According to r2SCAN, platinum titanium oxide (PtTiO₄) (space group P2₁/c, monoclinic) (without spin polarization) has a mass per unit volume of 8.03 g/cm^3 and a cohesive energy of 5.59 eV/atom.
According to r2SCAN, strontium silver gold germanide (SrAgAuGe) (space group I4/mmm, tetragonal) has a mass per unit volume of 8.21 g/cm^3, an energy above the convex hull of competing phases of 147 meV/atom, a cohesive energy of 3.41 eV/atom and a DOS(E_F) of 0.26 per eV per atom.
At the r2SCAN+rVV10 level, BiInSi₂Te₆ (space group R3, rhombohedral) shows a mass per unit volume of 5.88 g/cm^3, an energy above the convex hull of competing phases of -1 meV/atom and a cohesive energy of 3.25 eV/atom.
At the r2SCAN level, YRhB₂O₆ (space group C2/c, monoclinic) shows a mass per unit volume of 5.59 g/cm^3, an energy above the convex hull of competing phases of 63 meV/atom and a cohesive energy of 6.40 eV/atom.
According to r2SCAN, BeSc₂SiN₄ (space group P2₁, monoclinic) has a mass per unit volume of 3.57 g/cm^3, an energy above the convex hull of competing phases of 175 meV/atom and a cohesive energy of 6.07 eV/atom.
According to r2SCAN, InSb₂Te₄ (space group R3̄m, rhombohedral) has a mass per unit volume of 6.28 g/cm^3, an energy above the convex hull of competing phases of 51 meV/atom, a cohesive energy of 2.55 eV/atom and a DOS(E_F) of 0.46 per eV per atom.
At the r2SCAN level, manganese beryllium silicide (Mn₂BeSi₃) (space group P4/mmm, tetragonal) shows a mass per unit volume of 5.31 g/cm^3, an energy above the convex hull of competing phases of 43 meV/atom, a cohesive energy of 4.27 eV/atom and a DOS(E_F) of 0.18 per eV per atom.
At the r2SCAN level, iron palladium aluminum boride (FePd₆AlB) (space group P4/n, tetragonal) shows a mass per unit volume of 9.66 g/cm^3, an energy above the convex hull of competing phases of 51 meV/atom, a cohesive energy of 4.72 eV/atom and a DOS(E_F) of 0.35 per eV per atom.
At the r2SCAN level, Th3Pd6As5 (space group Pmmn) shows a mass per unit volume of 10.53 g/cm^3, an energy above the convex hull of competing phases of -2 meV/atom, a cohesive energy of 5.04 eV/atom and a DOS(E_F) of 0.32 per eV per atom.
At the r2SCAN+rVV10 level, ScNbSe4 (space group P2/c) shows a mass per unit volume of 5.27 g/cm^3, an energy above the convex hull of competing phases of 176 meV/atom, a cohesive energy of 4.80 eV/atom and a DOS(E_F) of 0.03 per eV per atom.
According to r2SCAN, InGaMgSe4 (space group R3m) has a mass per unit volume of 4.805 g/cm^3, a mean nearest-neighbour (NN) spacing of 2.524 Å, a lattice parameter a of 4.044 Å, a length of lattice vector c of 38.41 Å and a first-shell ⟨d⟩ at the Se site of 2.667 Å.
According to r2SCAN, VGa intermetallic (space group P4/mmm, tetragonal) has a mass per unit volume of 6.98 g/cm^3.
According to r2SCAN, lanthanum niobium oxide (LaNb₂O₆) (space group Pmma, orthorhombic) has a mass per unit volume of 5.60 g/cm^3, an energy above the convex hull of competing phases of 28 meV/atom, a cohesive energy of 6.93 eV/atom and a DOS(E_F) of 0.32 per eV per atom.
At the r2SCAN level, Sc₃BO₆ (space group Pnma, orthorhombic) shows a mass per unit volume of 3.70 g/cm^3, an energy above the convex hull of competing phases of 32 meV/atom and a cohesive energy of 7.06 eV/atom.
According to r2SCAN, Ru2Si (space group Pnma) has a mass per unit volume of 9.81 g/cm^3, an energy above the convex hull of competing phases of 39 meV/atom, a cohesive energy of 6.15 eV/atom and a DOS(E_F) of 0.73 per eV per atom. Experiment gives it a density of 9.75 g/cm³ (orthorhombic).
According to PBEsol, lead zinc tin selenide (PbZnSn₂Se₄) (space group C2/m, monoclinic) has a mass per unit volume of 6.887 g/cm^3, a mean nearest-neighbour (NN) spacing of 2.759 Å, a lattice parameter a of 13.50 Å, a b lattice parameter of 4.128 Å, a length of lattice vector c of 7.294 Å and a β angle of the conventional unit cell of 101.5 deg.
According to r2SCAN, layered perovskite NaLaTiO₄ has a mass per unit volume of 4.91 g/cm^3, an energy above the convex hull of competing phases of 2 meV/atom and a cohesive energy of 6.25 eV/atom.
According to r2SCAN, magnesium indium zirconium nitride (MgInZrN₃) (space group P3m1, trigonal) has a mass per unit volume of 5.92 g/cm^3, an energy above the convex hull of competing phases of 77 meV/atom, a cohesive energy of 5.06 eV/atom and a DOS(E_F) of 0.03 per eV per atom.
At the r2SCAN level, melt-quenched amorphous iron-zirconium-cobalt-phosphorus (41 at.% Fe, 19 at.% Zr, 18 at.% Co and 22 at.% P) (remark: a learned potential made the glass) shows a mass density ρ_m of 7.011 g/cm^3 and a formation energy of -0.384 eV/atom.
According to r2SCAN+rVV10, amorphous As32Se39Te29 (remark: a learned potential made the glass) has a dens. of 4.88 g/cm^3.
According to r2SCAN, pseudobrookite-type Sc₂TiO₅ has a mass per unit volume of 3.62 g/cm^3 and a cohesive energy of 7.02 eV/atom.
According to r2SCAN+rVV10, RuSi2O7 (space group P21/m) has a mass per unit volume of 3.34 g/cm^3, an energy above the convex hull of competing phases of 223 meV/atom, a cohesive energy of 5.62 eV/atom and a DOS(E_F) of 0.21 per eV per atom.
At the r2SCAN+rVV10 level, amorphous Ge9Se80S11 (remark: a learned potential made the glass) shows a mass density ρ_m of 3.979 g/cm^3, a modulus of elasticity in tension of 11.590 GPa, an average coordination number of 2.187, an avg. bond length of 2.336 Å and a formation energy of 0.009 eV/atom.
According to r2SCAN, LiGa₃P₂Se₂ (space group P4̄m2, tetragonal) has a mass per unit volume of 4.18 g/cm^3 and a cohesive energy of 3.52 eV/atom.
According to r2SCAN+rVV10, glassy Al₃₁.₅B₁₁.₁O₄₄.₈N₁₂.₆ (remark: a learned potential made the glass) has a mass density ρ_m of 2.918 g/cm^3, a modulus of elasticity in tension of 155.706 GPa, an average cation coordination number of 4.141, an avg. bond length of 1.753 Å and a formation energy of -2.606 eV/atom.
According to r2SCAN, cubic NiS₂ has a mass per unit volume of 4.42 g/cm^3, an energy above the convex hull of competing phases of -52 meV/atom and a cohesive energy of 3.95 eV/atom. In experiments on NiS2 (Pa-3), the density is 4.39 g/cm³.
According to r2SCAN, La2Ni4ZnSn3 (space group P-4m2) has a mass per unit volume of 7.90 g/cm^3.
At the r2SCAN level, BaAlBO₄ (space group Cm, monoclinic) (remark: elastically unstable) shows a mass per unit volume of 4.19 g/cm^3.
According to r2SCAN, Cd₂SnGeSb₄ (space group Ama2, orthorhombic) has a mass per unit volume of 5.574 g/cm^3, a mean nearest-neighbour (NN) spacing of 2.731 Å, a lattice parameter a of 9.186 Å, a b lattice parameter of 9.124 Å, a length of lattice vector c of 12.84 Å and an average nearest-neighbor distance at the 4-coordinate Sb site of 2.797 Å.
According to r2SCAN+rVV10, mercury beryllium oxide (HgBeO₂) (space group P2₁, monoclinic) has a mass per unit volume of 8.17 g/cm^3, an energy above the convex hull of competing phases of 92 meV/atom and a cohesive energy of 4.23 eV/atom.
According to r2SCAN, Hf2Mo2C3 (space group R-3m) has a mass per unit volume of 11.17 g/cm^3, an energy above the convex hull of competing phases of 69 meV/atom, a cohesive energy of 7.30 eV/atom and a DOS(E_F) of 0.41 per eV per atom.
According to r2SCAN, CaZn₃Al₂ intermetallic (space group Cmmm, orthorhombic) has a mass per unit volume of 4.49 g/cm^3, a cohesive energy of 2.53 eV/atom and a DOS(E_F) of 0.245 per eV per atom.